DFT results

| Crystal | Space group | Functional | Absorption of a small sphere in water (400 to 700 nm) [μm²/μm³] | Absorption of a small sphere in water (700 to 1350 nm) [μm²/μm³] |
|---|---|---|---|---|
| Ga5Ti3 | Cmcm | r²SCAN | 14 | 5.2 |
| AuPt2Zr | I4/mmm | r²SCAN | 8.8 | 3.6 |